magnesium yttrium carbide MgY3C (Pm-3m, cubic); DFT-PBEsol; cell volume 119.9 Å³; number of formula units Z 1; volume per atom 23.97 Å³
Tl2TeO4 (I4/mmm, tetragonal); DFT-r2SCAN; volume of the unit cell 231.6 Å³; number of formula units Z 2
ordered SnSe0.875S0.125 (P1, triclinic); rev-vdW-DF2; volume of the conventional unit cell 428.9 Å³; number of atoms in the cell 16
intermetallic TaNb6Pd (I4/mmm, tetragonal); DFT-r2SCAN; unit cell volume 281.8 Å³; number of formula units Z 2
cesium thallium manganese oxide Cs6TlMnO6 (P2_1/m, monoclinic); DFT-r2SCAN; cell volume 765.8 Å³; number of atoms in the cell 28
alpha-quartz beryllium difluoride; PET-OMAD-S (machine-learned potential); unit cell volume 102.2 Å³; number of formula units Z 3
intermetallic YAg (Cmcm, orthorhombic); r²SCAN+SOC; volume of the conventional unit cell 197.0 Å³; number of formula units Z 4
Ag2CuO4Se (P-1, triclinic); r²SCAN+rVV10; unit cell volume (64 atoms) 887.0 Å³
Ca6Ge8SbO24 (P1, triclinic); DFT-HSE06; unit cell volume (Z = 2) 939.1 Å³
BaAlInPo4 (I222); DFT-r2SCAN; volume of the unit cell 556.6 Å³; number of atoms in the cell 14
intermetallic TiTaIr2 (P4/mmm, tetragonal); DFT-r2SCAN; unit cell volume 61.28 Å³; number of atoms in the cell 4
In2PAs (R3m, rhombohedral); GFN1-xTB (tight binding); volume of the conventional unit cell (hexagonal axes) 326.9 Å³; number of formula units Z 3; volume per atom 27.24 Å³
Ti35N36 (P2/m); DFT-r2SCAN; unit cell volume 679.5 Å³; number of formula units Z 1
Na2TiF6 (disodium hexafluorotitanate) (P-31m, trigonal); DFT-r2SCAN; conventional cell volume 113.6 Å³; number of formula units Z 1
barium lutetium selenide BaLu2Se3 (P-3m1, trigonal); optB86b-vdW; unit cell volume (6 atoms) 153.2 Å³; volume per atom 25.53 Å³
SiC (carborundum) (P-6m2, hexagonal); PET-OMat-S (machine-learned potential); volume of the unit cell 44.48 Å³; number of atoms in the cell 4; volume per atom 11.12 Å³
Sr2YbNbO6 (P21/c); BLYP; unit cell volume 291.4 Å³; number of formula units Z 2
Sc2O3 (R-3); MACE-MPA-0 (machine-learned potential); volume of the conventional unit cell (hexagonal axes) 379.4 Å³; number of atoms in the cell 30
CdCu2GeTe4 (I-42m, tetragonal); MACE-MPA-0+D3(BJ) (machine-learned potential); unit-cell volume 454.8 Å³; number of atoms in the cell 16; volume per atom 28.42 Å³
ordered Li4Ba1.5Ca1.5Si2N6 (C2/m, monoclinic); r²SCAN+rVV10; unit cell volume (60 atoms) 745.2 Å³
thallium platinum bromide Tl2PtBr4 (P4/mmm, tetragonal); DFT-r2SCAN; unit-cell volume 243.5 Å³; number of atoms in the cell 7
CsFr2I3Cl6 (C2/m, monoclinic); DFT-PBEsol; cell volume V (Z = 2) 842.6 Å³; volume per atom 35.11 Å³
Ti2TaMo3 (Cmmm); TM; cell volume (Z = 2) 191.8 Å³; volume per atom 15.98 Å³
niobium tungsten iridium oxide Nb2WIrO8 (Imm2, orthorhombic); MS1; unit cell volume (24 atoms) 274.8 Å³
Zn4Cd2S5Te (P3, trigonal); DFT-PBEsol; volume of the conventional unit cell (12 atoms) 266.7 Å³; volume per atom 22.22 Å³
Nb3Co4Ge4 (Immm); DFT-r2SCAN; conventional cell volume 302.5 Å³; number of atoms in the cell 22
CaPbZr2O6 (Imm2); DFT-PBEsol; volume of the unit cell (Z = 2) 268.4 Å³
AlMgLa3SrO8 (Amm2, orthorhombic); DFT-HSE06; unit-cell volume 365.7 Å³; number of formula units Z 2
intermetallic La2RhCuAu (P2_1/m, monoclinic); DFT-r2SCAN; conventional cell volume 232.0 Å³; number of formula units Z 2; volume per atom 23.20 Å³
Sr3SiO5 (P4/ncc); DFT-r2SCAN; volume of the conventional unit cell 521.6 Å³; number of atoms in the cell 36; volume per atom 14.49 Å³
CoCu5Pd3 (Imm2); DFT-PBEsol; unit-cell volume 224.2 Å³; number of formula units Z 2
LaZnAl3 (I4mm); DFT-r2SCAN; conventional cell volume 203.3 Å³; number of formula units Z 2